| Compound | Space group | Case | Functional | Remark | Result |
|---|---|---|---|---|---|
| Np2Na3KS6 | C2/m | - | DFT-r2SCAN | - | distance to the convex hull 72 meV per atom; cohesive energy (E_coh) 4.23 eV atom⁻¹; density 4.39 g/cc; formation energy per atom including spin-orbit coupling -1.685 eV atom⁻¹ |
| Al4Pd2SrBa | Amm2 | - | DFT-r2SCAN | - | absorption cross section per unit volume of a small sphere in water from 400 to 700 nm 27 μm²/μm³; absorption cross section per unit volume of a small sphere in water from 700 to 1350 nm 7.2 μm²/μm³ |
| Sr4Se3S | P4/mmm | Se vacancy, site 1c at 0.5 0.5 0, in the growth that favours it most | r²SCAN+rVV10 with HSE06 band edges | further charges may be stable | ΔEf(q = +2) with the Fermi energy at the VBM -3.46 eV; ΔEf(q = +1) with the Fermi energy at the VBM -2.15 eV; ΔEf(q = 0) with the Fermi energy at the VBM 0.45 eV |
| Ni2PdTiGe2 | P4mm | - | PET-OMat-S (machine-learned potential) | - | volume per atom 14.1 A^3/atom |
| RbVP2O7 | P21/c | - | r²SCAN+U | - | VB effective density of states at room temperature 1.2e+21 cm⁻³; ΔE to next VB (same spin) 0.00 eV; energy distance to the opposite-spin VBM 1.73 eV |
| Mo2NbZrSi2 | Pmn21 | - | DFT (LDA) | - | calculated band gap 0.00 eV |
| Sr4Rh7P6 | Im-3m | - | DFT-r2SCAN | - | E_f -0.85 eV atom⁻¹ |
| zinc-blende gallium(III) arsenide | - | Pt interstitial (Pt_i) | r²SCAN with HSE06 band edges | further charges may be stable | emission FWHM at room temperature for electron capture in charge state +1 0.21 eV |
| SnNi2Ti2Sb | I-42d | calculated at 300 K | DFT-r2SCAN | metallic, and in good metals electrons carry most of the heat; the lattice part leaves out scattering by electrons, so may be too high | κL ∥ a (within one 100 nm grain) 7.1 W/mK; b-axis κph within one 100 nm crystallite 7.1 W/mK; κL along c in a single 100 nm grain 6.8 W/mK |
| Ca4Sb2N (100) | I4/mmm | 11.8 Å thick layer | TM | - | calculated band gap 0.00 eV |
| VMoSi2 | P2/m | - | PET-OMAD-S (machine-learned potential) | - | lowest zone-center optical phonon frequency (negative if imaginary) -132.8 cm^-1 |
| Ra2AmOsO6 | Fm-3m | - | DFT-r2SCAN | - | wavelength of the reflectance dip 610 nm; dip reflectivity R_dip 10 % |
| BeTlCsBr4 | P21/m | - | DFT-HSE06 | - | calculated band gap 4.46 eV |
| GaP | - | Br migration by the interstitial mechanism, zinc-blende, charge +1 | RPA+ on HSE06's orbitals | not checked against measurements | migration barrier in all three dimensions 1.07 eV |
| Ti2ZrC3 | Immm | on the lattice of Ti2VC3 | DFT (LDA) | - | DOS within ~0.2 eV of EF 0.134 states/eV per atom |
| Mg2TeO5 | C2/c | n-type conduction | r²SCAN+SOC | - | maximum power factor divided by relaxation time at room temperature 2.8 ×10¹⁰ W/(m K² s); maximum power factor divided by relaxation time at 600 K 7.4 ×10¹⁰ W/(m K² s); maximum power factor divided by relaxation time at 900 K 13 ×10¹⁰ W/(m K² s) |